compound & symmetry & case & theory & result \\
\hline
Li₄Sm₃HoSe₈ & R3̄m & - & r2SCAN & in-plane electron effective mass m*ab 0.49 m_0; electron effective mass along c 0.61 m_0 \\
Ti₄Fe₂IrRh & P4/mmm & periodic 1/1 multilayer & WC & formation energy per atom -0.62 eV per atom \\